Computed values

Compound, Symmetry, Functional, R2SCAN gap without the coupling [eV]
HPOF2, Pbca, r²SCAN, 7.85
La2TaON3, Immm, r²SCAN, 0.67